{"formula": "ScCo2Al", "sg": "No. 225", "xc": "DFT-r2SCAN", "cell volume V (16 atoms) [Å³]": 210.2}
{"formula": "Ag2In2SeS3", "sg": "C2", "xc": "r2SCAN+rVV10", "unit cell volume (16 atoms) [Å³]": 400.0}
{"formula": "Pb2ZrHfO6", "sg": "No. 99", "xc": "MACE-MPA-0 (machine-learned potential)", "conventional cell volume [Å³]": 148.8, "number of formula units Z": 1, "volume per atom [Å³]": 14.88}
{"formula": "BaMgGa", "sg": "No. 62", "xc": "DFT-PBE", "unit cell volume [Å³]": 362.5, "number of atoms in the cell": 12}
{"formula": "TaCu5", "sg": "P-62m", "xc": "PET-MAD-S 1.6 (machine-learned potential)", "volume of the conventional unit cell [Å³]": 75.99, "number of formula units Z": 1}
{"formula": "SrSiO3", "sg": "Pm-3m", "xc": "MS2", "unit-cell volume [Å³]": 49.44, "number of atoms in the cell": 5}
{"formula": "AuAl", "sg": "I4/mcm", "xc": "DFT-r2SCAN", "unit cell volume (Z = 8) [Å³]": 366.0}
{"formula": "Y2Ag2Mn3O10", "sg": "No. 139", "xc": "PBE+U", "cell volume V [Å³]": 397.5, "number of formula units Z": 2}
{"formula": "Sr3Zr2O7", "sg": "I4/mmm", "xc": "DFT-HSE06", "unit-cell volume (Z = 2) [Å³]": 357.6, "volume per atom [Å³]": 14.90}
{"formula": "ordered In2.5Al0.5N2As", "sg": "No. 156", "xc": "PET-OMat-S (machine-learned potential)", "volume of the conventional unit cell [Å³]": 226.0, "number of atoms in the cell": 12, "volume per atom [Å³]": 18.83}
{"formula": "Ca2CdBiP", "sg": "Cmc21", "xc": "r2SCAN+rVV10", "unit cell volume [Å³]": 542.2, "number of atoms in the cell": 20}
{"formula": "Ta2RuN", "sg": "No. 187", "xc": "BLYP", "unit cell volume (Z = 1) [Å³]": 57.04}
{"formula": "CoFe", "sg": "P-6m2", "xc": "EAM (force field)", "cell volume V [Å³]": 22.52, "number of formula units Z": 1, "volume per atom [Å³]": 11.26}
{"formula": "Cd2Mg3ZnS6", "sg": "No. 8", "xc": "DFT-HSE06", "cell volume (Z = 2) [Å³]": 555.1}
{"formula": "TiNb4CN4", "sg": "No. 156", "xc": "MACE-MPA-0 (machine-learned potential)", "volume of the conventional unit cell [Å³]": 108.6, "number of atoms in the cell": 10, "volume per atom [Å³]": 10.86}
{"formula": "HfPtS4", "sg": "P-3m1", "xc": "DFT (LDA)", "unit cell volume (6 atoms) [Å³]": 114.7, "volume per atom [Å³]": 19.12}